Calculated properties

1. CuNb13O33 (space group C2/m), V_O, Wyck. 4i, x/a = 0.2, y/b = 0, z/c = 0.53: HSE06 hybrid DFT (remark: further charges may be stable; By its imaginary polar vibration the perfect crystal would distort at 0 K, and these numbers are for the undistorted form) transition level above valence band (+2/+1) 1.97 eV, transition level below conduction band (+2/+1) 0.00 eV, transition level above valence band (+1/0) 1.97 eV, transition level below conduction band (+1/0) 0.00 eV
2. α-Al2O3 (space group R-3c), Mg on Al's site next to Y on Al's site: PBE0 transition level above valence band (+2/+1) 0.48 eV, transition level above valence band (+1/0) 0.78 eV, transition level above valence band (0/-1) 1.47 eV
3. Cu2TiSe3 (space group C2/m), Ti on Cu's site, site 4i at 0.04 0 0.16: r2SCAN with HSE06 band edges (remark: further charges may be stable) transition level above valence band (+3/+2) 0.13 eV, transition level below conduction band (+3/+2) 0.71 eV, transition level above valence band (+2/+1) 0.23 eV, transition level below conduction band (+2/+1) 0.61 eV, transition level above valence band (+1/0) 0.79 eV, transition level below conduction band (+1/0) 0.05 eV
4. FrO8ScSe2 (space group P-3), V_O, Wyckoff position 2d (1/3, 2/3, 0.13): r2SCAN with HSE06 band edges (remark: further charges may be stable) transition level above valence band (+2/+1) 1.02 eV, transition level below conduction band (+2/+1) 5.20 eV, transition level above valence band (+1/0) 1.49 eV, transition level below conduction band (+1/0) 4.72 eV
5. wurtzite gallium nitride (space group P6_3mc), (V_N + Be_Ga) complex: r2SCAN meta-GGA transition level above valence band (+2/0) 0.42 eV
6. pyrite-type SnO2 (space group Pa-3), Sn vacancy: HSE06 hybrid DFT (remark: further charges may be stable) transition level above valence band (0/-2) 1.99 eV, transition level below conduction band (0/-2) 0.57 eV, transition level above valence band (-2/-4) 2.19 eV, transition level below conduction band (-2/-4) 0.38 eV
7. CuS7SnTb3 (space group P6_3), N_S, 2b site (1/3, 2/3, 0.81): HSE06 hybrid DFT (remark: further charges may be stable; 4f levels left out) transition level above valence band (0/-1) 0.74 eV, transition level below conduction band (0/-1) 1.83 eV
8. beryllium diphosphide (space group C2/c), H_i: HSE06 hybrid DFT transition level above valence band (+1/-1) 1.15 eV, transition level below conduction band (+1/-1) 0.40 eV
9. CaHfO5Si (space group C2/c), V_O, Wyck. 4e, frac. coords [0, 0.09, 0.25]: HSE06 hybrid DFT (remark: further charges may be stable) transition level above valence band (+2/+1) 4.09 eV, transition level below conduction band (+2/+1) 2.62 eV, transition level above valence band (+1/0) 5.11 eV, transition level below conduction band (+1/0) 1.60 eV, transition level above valence band (0/-1) 6.14 eV, transition level below conduction band (0/-1) 0.57 eV
10. BeCu2SiTe4 (space group I-42m), Ni_Cu: r2SCAN+rVV10 with HSE06 band edges transition level above valence band (+1/0) 0.10 eV, transition level below conduction band (+1/0) 0.72 eV, transition level above valence band (0/-1) 0.76 eV, transition level below conduction band (0/-1) 0.05 eV
11. non-crystalline YO (atomic ratio Y:O = 40:60), C_i, site average: r2SCAN meta-GGA (remark: the same calculation in HSE06 failed its lab check; a learned potential made the glass) transition level above valence band (+4/+3) 2.52 eV, transition level above valence band (+3/+2) 1.06 eV, transition level above valence band (+2/+1) 2.85 eV, transition level above valence band (+1/0) 2.90 eV, transition level above valence band (0/-1) 2.54 eV, transition level above valence band (-1/-2) 2.88 eV
12. Al2GeSe (space group I-42d), Mg_Al: r2SCAN with HSE06 band edges transition level above valence band (0/-1) 0.75 eV, transition level below conduction band (0/-1) 1.06 eV
13. NaPrTe2 (space group Fd-3m), V_Te: r2SCAN+rVV10 with HSE06 band edges (remark: further charges may be stable; 4f levels left out) transition level above valence band (+2/+1) 1.12 eV, transition level below conduction band (+2/+1) 0.51 eV
14. 4H-ZnS (space group P63mc), interstitial Zn: r2SCAN with HSE06 band edges (remark: further charges may be stable) transition level above valence band (+2/+1) 2.26 eV, transition level below conduction band (+2/+1) 1.15 eV, transition level above valence band (+1/0) 2.39 eV, transition level below conduction band (+1/0) 1.02 eV
15. non-crystalline LaSiO (atomic ratio La:Si:O = 18.2:18.2:63.6), C_O, site average: r2SCAN meta-GGA (remark: the same calculation in HSE06 failed its lab check; a learned potential made the glass) transition level above valence band (+2/-1) 2.16 eV
16. Na4CdU3N8 (space group R-3m), Cd on U's site: HSE06 hybrid DFT transition level above valence band (-2/-3) 0.64 eV, transition level below conduction band (-2/-3) 1.63 eV, transition level above valence band (-3/-4) 0.99 eV, transition level below conduction band (-3/-4) 1.28 eV